When LaSbSe (space group Imm2) is calculated with r²SCAN+rVV10, the DOS(EF) (with SOC) is 0.06 per eV per atom.
We ran DFT (r2SCAN) on Y5Ir19Si12 (space group P-62m) and found that its DOS(EF) (with SOC) is 0.26 per eV per atom and its cohesive energy Ec including the spin-orbit interaction is 6.50 eV/atom.
When TaMo3Ga2C2 (space group P3m1) is calculated with DFT (r2SCAN), the DOS(EF) (with SOC) is 0.52 per eV per atom.
When HfVGaN (space group P-3m1) is calculated with DFT (r2SCAN), the DOS(EF) (with SOC) is 0.32 per eV per atom.
When ZrTiSn (space group Pnma) is calculated with DFT (r2SCAN), the DOS(EF) (with SOC) is 0.54 per eV per atom.
When TaFe4Ga (space group F-43m) is calculated with DFT (r2SCAN), the DOS(EF) (with SOC) is 0.46 per eV per atom.
We ran DFT (r2SCAN) on Ba2Ir3O10 (space group C2/m) and found that its DOS(EF) (with SOC) is 0.29 per eV per atom.
When Ta5Ga2Ge (space group I4/mcm) is calculated with DFT (r2SCAN), the DOS(EF) (with SOC) is 0.44 per eV per atom.